DFT results

Crystal, Space group, Theory, Net magnetic moment [μB per formula unit]
Sr₂TaO₄, No. 139, r2SCAN, 0.00